Computed values

According to PBEsol, MgSn3S2Se2 (R3m) has a cell volume V (hexagonal axes) of 568.0 Å³, a number of atoms in the cell of 24 and a volume per atom of 23.67 Å³.